Calculations on the 193Ir Mössbauer spectrum of MgNbNiIr (F-43m) with r2SCAN yield an isomer shift against Ir metal (Ir) of 1.73 mm/s.

Calculations on the 193Ir Mössbauer spectrum of monoclinic IrKO₈V₂ (No. 12) with r2SCAN yield an isomer shift against Ir metal (Ir) of 0.04 mm/s.

Calculations on the 193Ir Mössbauer spectrum of BaIrAl2 (R3m) with r2SCAN yield an isomer shift against Ir metal (Ir) of 1.03 mm/s.

With r2SCAN, we obtain for the 193Ir Mössbauer spectrum of rhombohedral Ir₃La₂Ni (No. 166) an isomer shift against Ir metal (Ir) of 1.16 mm/s.